First-principles data

N at the Se position (NSe) in O$_{2}$SSeSr$_{2}$Zn$_{2}$ in P3m1 (in the growth that favours it most) was studied in r2SCAN with HSE06 band edges (remark: further charges may be stable), where its formation energy with the Fermi level at midgap equals 2.04 eV.

Gd at the Ag position (GdAg) in AgCu$_{2}$NbSe$_{4}$ in P$\bar{4}$2m (in the growth that favours it most) was studied in r2SCAN+rVV10 with HSE06 band edges, where its formation energy with the Fermi level at midgap equals 3.16 eV.

Y on Sr's site in Sr2O(CN2) in R-3m (in the growth that favours it most) was studied in r2SCAN with HSE06 band edges (remark: further charges may be stable), where its formation energy with the Fermi level at midgap equals -0.07 eV.

Within r2SCAN with HSE06 band edges, N at the O position (NO) in F$_{2}$Mg$_{2}$O$_{3}$Se in Pnma (site 4c at 0.16 0.25 0.1, in the growth that favours it most) is found to have a formation energy with the Fermi level at midgap of 3.44 eV.